According to SevenNet-l3i5 (machine-learned potential), Pd₄MoV (P4/mmm, no. 123) has a cell volume V of 90.08 Å³, a number of atoms in the cell of 6 and a volume per atom of 15.01 Å³.
According to r²SCAN, ScTa (P-3m1) has a cell volume V (Z = 2) of 82.47 Å³.
According to vdW-DF-C09, Ge₂S₃Te (P3m1, no. 156) has a cell volume V (6 atoms) of 129.1 Å³.
At the PET-OMat-S (machine-learned potential) level, Li₂Ni₉Fe (P4/mmm, no. 123) shows a cell volume V of 129.9 Å³, a number of formula units Z of 1 and a volume per atom of 10.83 Å³.
According to r²SCAN+U, NbV2O7 (Pa-3) has a cell volume V (40 atoms) of 669.6 Å³ and a volume per atom of 16.74 Å³.
According to HSE, RhSn12Ge3O31Cl (Fmm2) has a cell volume V (192 atoms) of 2237 Å³ and a volume per atom of 11.65 Å³.
At the HSE level, B₂Al₃As₅ (I4̄m2, no. 119) shows a cell volume V (Z = 2) of 378.1 Å³ and a volume per atom of 18.90 Å³.
At the r²SCAN level, AgIrSr₆ (P3̄1c, no. 163) shows a cell volume V (Z = 2) of 709.9 Å³ and a volume per atom of 44.37 Å³.
At the PBE+D4 level, wurtzite AlSb (P63mc) shows a cell volume V (4 atoms) of 116.5 Å³ and a volume per atom of 29.13 Å³.
According to r²SCAN, Ir₂MgThH₆ (R3̄m, no. 166) has a cell volume V (hexagonal axes) of 288.0 Å³, a number of atoms in the cell of 30 and a volume per atom of 9.600 Å³.
According to GGA-PBE, LiSrB3S6 (Cc) has a cell volume V (Z = 4) of 958.8 Å³.
At the GGA-PBEsol level, Be₂Ni (P3̄m1, no. 164) shows a cell volume V of 25.32 Å³ and a number of atoms in the cell of 3.
According to r²SCAN, TaHf₄C₅ (R3̄m, no. 166) has a cell volume V (hexagonal axes, Z = 3) of 365.4 Å³.
According to SCAN+rVV10, AlNaPoTe (Ima2, no. 46) has a cell volume V of 471.3 Å³, a number of atoms in the cell of 16 and a volume per atom of 29.46 Å³.
According to r²SCAN, Al2S3 (I41/amd) has a cell volume V (Z = 16) of 1489 Å³.
According to GGA-PBEsol, InAlGa₂O₆ (R3, no. 146) has a cell volume V (hexagonal axes) of 305.9 Å³, a number of atoms in the cell of 30 and a volume per atom of 10.20 Å³.
According to r²SCAN+U, MoFeBa₂O₆ (I4/mmm, no. 139) has a cell volume V of 270.2 Å³, a number of formula units Z of 2 and a volume per atom of 13.51 Å³.
At the r²SCAN level, FeTiGe₂ (Pbam, no. 55) shows a cell volume V of 691.2 Å³, a number of formula units Z of 12 and a volume per atom of 14.40 Å³.
According to GGA-PBEsol, Pb₃SeTe₂ (I4/mmm, no. 139) has a cell volume V of 381.6 Å³ and a number of atoms in the cell of 12.
According to HSE06+D3, Ag₂NbS₈P₂ (Pnma, no. 62) has a cell volume V of 2095 Å³ and a number of atoms in the cell of 104.
At the GGA-PBEsol level, ZnIn2GeO6 (R-3) shows a cell volume V (hexagonal axes, Z = 3) of 333.2 Å³.
According to GGA-PBE, Al₄CaCsGe₄ (P4/mmm, no. 123) has a cell volume V (Z = 1) of 243.1 Å³.
According to r²SCAN+rVV10+SOC, Cd₄SrSe₂S₃ (Immm, no. 71) has a cell volume V (20 atoms) of 448.4 Å³ and a volume per atom of 22.42 Å³.
According to r²SCAN, CrAc₂TeO₈ (P1̄, no. 2) has a cell volume V (Z = 1) of 179.0 Å³.
At the PET-MAD-S 1.6 (machine-learned potential) level, GaLiSe₂ (I4̄2d, no. 122) shows a cell volume V (16 atoms) of 374.5 Å³.
At the r²SCAN level, NaCl-type ThN shows a cell volume V of 138.1 Å³ and a number of atoms in the cell of 8.
At the PBE+D3(BJ) level, AlP3N4 (Imm2) shows a cell volume V (16 atoms) of 200.3 Å³.
At the GFN1-xTB (tight binding) level, PbGe₈Si₃ (P3m1, no. 156) shows a cell volume V of 300.6 Å³, a number of formula units Z of 1 and a volume per atom of 25.05 Å³.
According to PET-OMat-S (machine-learned potential), Zr3PtCu2Zn3 (P-62m) (remark: doubtful: it relaxed to a cell whose proportions differ from the given one's by over 8%) has a cell volume V (Z = 1) of 151.7 Å³.
At the r²SCAN level, Hg₂Cs₂I₅Br (P1, no. 1) shows a cell volume V of 500.4 Å³ and a number of formula units Z of 1.
According to SCAN, InF₃ (Pm3̄m, no. 221) has a cell volume V of 70.70 Å³ and a number of atoms in the cell of 4.
At the PET-OMat-S+D3(BJ) (machine-learned potential) level, Sr₄TeS₃ (Pm3̄m, no. 221) shows a cell volume V of 236.0 Å³ and a number of atoms in the cell of 8.